First-principles data

We ran r2SCAN on the 151Eu Mössbauer spectrum of Pb4Eu3BiO14 in R-3m and found that its chemical isomer shift of europium with respect to EuF3 is 0.3 mm/s.